Computed values

[vdW-DF-cx] Ca5Ir3S9O3 [P-62m] (remark: doubtful: it includes the strain energy of another functional's geometry): Ca5Ir3O12–Ca5Ir3S12 mixing energy (P-62m endmembers as reference) = 223.1 meV atom⁻¹